| Crystal | Case | Theory | Heat of solution of gold on the niobium sublattice [eV] | Enthalpy of solution of Au substituting for Nb at the solubility limit [eV] | Volume change per Au atom substituting for Nb [Å3] |
|---|---|---|---|---|---|
| anti-NiAs-type NbN | dilute Au solute | DFT (r2SCAN) | 4.71 | 4.71 | 4.2 |